1. B-type scandium oxide (space group C2/m, no. 12), mobile holes (h⁺): HSE06 + spin-orbit coupling thermoelectric power at 900 K and a carrier density of 1e+18 cm⁻³ 796 uV/K, thermoelectric power at 900 K and a carrier density of 1e+19 cm⁻³ 598 uV/K, thermoelectric power at 900 K and a carrier density of 1e+20 cm⁻³ 401 uV/K, thermoelectric power at 900 K and a carrier density of 1e+21 cm⁻³ 217 uV/K